First-principles data

DFT (r2SCAN) run on Cs4RbReO6 (C2/m) finished: hull distance = 5 meV/atom, cohesive energy (E_coh) = 4.10 eV per atom, crystal density = 5.82 g/cm³, formation energy per atom including spin-orbit coupling = -1.758 eV per atom
r2SCAN with HSE06 band edges run on zinc-blende GaN (F-43m), substitutional iron on the gallium site finished: number of unpaired electrons (q = +2) = 3, number of unpaired electrons (q = +1) = 4, number of unpaired electrons (q = 0) = 5
DFT (r2SCAN) run on Ni4Si3 (Pnma) finished: mean atomic volume = 11.7 Å³ per atom
DFT (r2SCAN) run on Dy3Fe2Si3 (Cmcm) finished: DOS at the Fermi level = 0.60 per eV per atom